Rb2CuClF3 [Aea2] / r²SCAN+U / formation energy -2.31 eV/atom
tetragonal VSn2O6 [P4_2/mnm, #136] / PBEsol (remark: not the ground state) / formation energy -1.96 eV/atom
monoclinic La2RhSn3 [Cm, #8] / r²SCAN / formation energy -0.78 eV/atom
tetragonal MgLaAgPb2 [I-4m2, #119] / PET-MAD-S 1.6 (machine-learned potential) / formation energy -0.39 eV/atom
orthorhombic Mn5ZnN2 [Cmmm, #65] / r²SCAN / formation energy -0.41 eV/atom
rhombohedral K2SiTe3O12 [R-3m, #166] / r²SCAN / formation energy -1.59 eV/atom
triclinic Ta3NbSn2S12 [P1, #1] / PBEsol / formation energy -0.72 eV/atom
orthorhombic copper aluminum diselenide [Pmn2_1, #31] / SevenNet-0 (machine-learned potential) / formation energy -0.58 eV/atom
tetragonal AgGaSnSe4 [I-4, #82] / r²SCAN / formation energy -0.49 eV/atom
orthorhombic Ga3IO8 [Cmmm, #65] / optB86b-vdW / formation energy -1.33 eV/atom
monoclinic La2Ce2C2Br5 [C2/m, #12] / r²SCAN+rVV10 / formation energy -1.65 eV/atom
tetragonal VGeBi [I4mm, #107] / PBEsol / formation energy 0.12 eV/atom
Zn7Ni8FeO16 [R-3m] / r²SCAN+U / formation energy -1.40 eV/atom
hexagonal Eu2ZnGe3 [P6_3/mmc, #194] / r²SCAN / formation energy -0.65 eV/atom
β-boron oxide [Cmc2_1, #36] / r²SCAN / formation energy -2.57 eV/atom; vs experiment: B2O3 (phase not stated): formation enthalpy -1263.6 kJ/mol (298 K)
rhombohedral NiGaGe [R-3m, #166] / r²SCAN / formation energy -0.26 eV/atom